Computed values

With DFT-LDA, we obtain for orthorhombic InB3N2As2 (space group Imm2, No. 44) a cell volume V of 237.1 Å³ and a number of atoms in the cell of 16.
Calculations on hexagonal SrMnAs (space group P63/mmc, No. 194) with r2SCAN meta-GGA yield a volume of the unit cell of 150.4 Å³, a number of formula units Z of 2 and a volume per atom of 25.07 Å³.